First-principles data

[PBEsol+DMFT] CaCoSn₂ (P4/nmm), under 6 GPa pressure: electronic heat capacity coefficient γ = 8.380 mJ/(mol K²)